Task: estimate the MS-PBEl result for NaSe4U (R-3m, No. 166) (remark: doubtful: this method may have relaxed the cell to another structure than the given one).
Answer: unit cell volume (hexagonal axes, 18 atoms) 491.1 Å³

Task: estimate the PET-OMAD-S (machine-learned potential) result for K2S2Zn (Ibam, No. 72).
Answer: unit cell volume 510.9 Å³ and number of formula units Z 4

Q: What does DFT (PBEsol) give for AlCo2Si (P2_1, No. 4)?
A: The unit cell volume (8 atoms) is 89.17 Å³.

Task: estimate the DFT (r2SCAN) result for LuOs2 (Fd-3m, No. 227).
Answer: unit cell volume 415.4 Å³ and number of formula units Z 8

Q: What does DFT (r2SCAN) give for BeCo2Si (P4/mmm, No. 123)?
A: The unit cell volume (4 atoms) is 37.76 Å³.

Task: estimate the PBE+U result for Gd5Fe4Ni2In11 (Cmmm).
Answer: unit cell volume 945.6 Å³, number of atoms in the cell 44 and volume per atom 21.49 Å³

Task: estimate the DFT (r2SCAN) result for CsCl-type CdSc.
Answer: unit cell volume (Z = 1) 43.68 Å³

Q: What does DFT (r2SCAN) give for MoNiSb2 (P6_3/mmc, No. 194)?
A: The unit cell volume (Z = 2) is 149.3 Å³ and the volume per atom is 18.66 Å³.

Task: estimate the DFT (r2SCAN) result for Al4NiSi (P4/mmm, No. 123).
Answer: unit cell volume (Z = 1) 97.44 Å³

Task: estimate the PET-OMat-S+D3(BJ) (machine-learned potential) result for Si2Te3S (Cm).
Answer: unit cell volume 370.1 Å³ and number of formula units Z 2

Task: estimate the r²SCAN+rVV10 result for Cl2Hg2P (C2/m, No. 12).
Answer: unit cell volume (Z = 4) 471.2 Å³ and volume per atom 23.56 Å³

Task: estimate the DFT (PBEsol) result for Al2CoCu (P4/mmm, No. 123).
Answer: unit cell volume (4 atoms) 48.07 Å³ and volume per atom 12.02 Å³